Computed values

Crystal, Space group, Theory, Remark, Result, experimental value
Sn7GeO16, "Immm, #71", r2SCAN, -, electronic permittivity 4.13; ionic permittivity 7.80; refractive index 2.03; birefringence 0.087; reflectance below the gap 0.116; electronic polarisability 34.3 Å³ per formula unit, -
Cu2CoF9, "C2/m, #12", r2SCAN+U and HSE06, has imaginary modes, electronic permittivity 3.74; refractive index 1.93; birefringence 0.007; reflectance below the gap 0.101; electronic polarisability 18.0 Å³ per formula unit; highest polar longitudinal frequency 696 cm-1, -
Mg14CdZnO16, Pmmm, HSE06, -, electronic permittivity 3.18; refractive index 1.78; birefringence 0.014; reflectance below the gap 0.079; electronic polarisability 31.0 Å³ per formula unit, -
RbLaF4, "Pnma, #62", r2SCAN, -, electronic permittivity 2.38; ionic permittivity 5.85; refractive index 1.54; birefringence 0.028; reflectance below the gap 0.046; electronic polarisability 7.58 Å³ per formula unit, -
Cs3Bi, "Fm-3m, #225", HSE06, -, electronic permittivity 7.03; refractive index 2.65; birefringence 0.000; reflectance below the gap 0.205; electronic polarisability 31.2 Å³ per formula unit, -
perovskite CaHfS3, -, HSE06, -, electronic permittivity 6.94; refractive index 2.64; birefringence 0.082; reflectance below the gap 0.202; electronic polarisability 17.3 Å³ per formula unit, -
Y2SiO4(CO3), "P-1, #2", r2SCAN, -, electronic permittivity 3.31; ionic permittivity 7.55; refractive index 1.82; birefringence 0.087; reflectance below the gap 0.084; electronic polarisability 13.0 Å³ per formula unit, "refractive index = 1.824 (iimoriite, at 589 nm, triclinic mineral)"
Co2GeF8, "P-1, #2", r2SCAN+U and HSE06, -, electronic permittivity 2.30; ionic permittivity 3.99; refractive index 1.52; birefringence 0.019; reflectance below the gap 0.042; electronic polarisability 9.16 Å³ per formula unit, -
OsOCl2, "Immm, #71", r2SCAN+rVV10 and HSE06, -, electronic permittivity 13.1; ionic permittivity 4.68; refractive index 3.61; birefringence 3.498; reflectance below the gap 0.321; electronic polarisability 13.9 Å³ per formula unit, -
MnSnMoO6, "P42nm, #102", HSE06, -, electronic permittivity 6.28; refractive index 2.51; birefringence 0.080; reflectance below the gap 0.185; electronic polarisability 15.3 Å³ per formula unit, -
Ga2AlTe3, "C2/m, #12", r2SCAN and r2SCAN+rVV10, -, electronic permittivity 8.00; ionic permittivity 1.99; refractive index 2.83; birefringence 0.395; reflectance below the gap 0.228; electronic polarisability 30.9 Å³ per formula unit, -
Sr2La2O5, "Cmcm, #63", HSE06, -, "electronic permittivity 3.65; lowest optical vibration at Γ -10 cm⁻¹; highest vibration at Γ, with the longitudinal shift 521 cm⁻¹", -
Na3MoCl6, "P-31c, #163", HSE06, -, electronic permittivity 2.73; refractive index 1.65; birefringence 0.022; reflectance below the gap 0.060; electronic polarisability 21.3 Å³ per formula unit, "refractive index = 1.662 (single crystal, greatest principal value, grain section value)"
Y2Mo3O12, P-421m, r2SCAN, -, electronic permittivity 3.22; ionic permittivity 4.99; refractive index 1.80; birefringence 0.047; reflectance below the gap 0.081; electronic polarisability 29.1 Å³ per formula unit, "refractive index = 2.031 (tetragonal, at 570 nm, along c)"
CuAl2Si2O7F2, Pnma, HSE06, -, electronic permittivity 2.66; refractive index 1.63; birefringence 0.060; reflectance below the gap 0.058; electronic polarisability 12.6 Å³ per formula unit, -
NaAlTe2, I4/mcm, r2SCAN and r2SCAN+rVV10, -, electronic permittivity 6.62; ionic permittivity 7.73; refractive index 2.57; birefringence 0.293; reflectance below the gap 0.194; electronic polarisability 17.8 Å³ per formula unit, -